DFT results

C₂SiV (space group P6₃mc, No. 186); PBE; unit cell volume 88.91 Å³; number of atoms in the cell 8; volume per atom 11.11 Å³
Ge₂PbSi₁₆Sn (space group Pm, No. 6); GFN1-xTB (tight binding); unit cell volume 468.5 Å³; number of formula units Z 1